Lu2Sn2O7 [Fd-3m], (110) surface, ending in 2 O over LuSn and, on the other side, ending in LuSnO3 over 2 O by DFT (r2SCAN) → mean surface excess energy per unit area 1.63 J m⁻², average isotropic surface stress (positive = tensile) 1.8 N/m